{"compound": "Ca2ZnGa3", "space_group": "Fmmm", "method": "r²SCAN", "Ca-3d N(EF) per eV per Ca atom": 0.33, "Zn-3d N(EF) per eV per Zn atom": 0.008, "Ga-4s N(EF) per eV per Ga atom": 0.012, "Ga-4p N(EF) per eV per Ga atom": 0.36}
{"compound": "intermetallic NdPdGa", "space_group": "Pnma, no. 62", "method": "r²SCAN", "electrical resistivity at 300 K [μΩ-cm]": 71.0}
{"compound": "intermetallic Sc2Ni3Pt3", "space_group": "Pmmm, no. 47", "system": "(112) surface, top layer Sc2Ni3Pt3, then Sc2Ni3Pt3", "method": "r²SCAN", "specific surface energy [J/m²]": 1.94}
{"compound": "Y6SbO12", "space_group": "R-3, no. 148", "system": "(0001) surface, top layer 3 O, then 3 O and 3 Y", "method": "r²SCAN", "shift of the outer O atoms toward the vacuum, relative to the slab midplane [Å]": -0.12}